First-principles data

At the DFT-HSE06 level, Ge on As's site in InAsS3 (Cmc21) shows a transition level ε(+/−) measured from the VBM of 0.71 eV and a transition level ε(+/−) measured down from the CBM of 0.79 eV.
At the PBE0 level, C on O's site next to Zr on In's site in bixbyite In2O3 (Ia-3) (remark: C_O–Zr_In(+2) has rearranged away from the named sites) shows a transition level ε(2+/0) measured from the VBM of 2.87 eV.
At the DFT-HSE06 level, N_Se in CsErZnSe₃ (Cmcm, No. 63) (Wyckoff 4c, x = 0, y = 0.95, z = 0.25) (remark: further charges may be stable; 4f levels left out) shows a transition level ε(0/−) measured from the VBM of 0.31 eV and a transition level ε(0/−) measured down from the CBM of 2.74 eV.
At the r2SCAN with HSE06 band edges level, N_O in Sr₂YTaO₆ (P2₁/c, No. 14) (4e Wyckoff site, (x, y, z) = (0.35, 0.23, 0.04)) (remark: further charges may be stable) shows a transition level ε(3+/2+) measured from the VBM of 1.11 eV, a transition level ε(3+/2+) measured down from the CBM of 4.36 eV, a transition level ε(2+/0) measured from the VBM of 1.84 eV, a transition level ε(2+/0) measured down from the CBM of 3.63 eV, a transition level ε(0/−) measured from the VBM of 2.21 eV and a transition level ε(0/−) measured down from the CBM of 3.26 eV.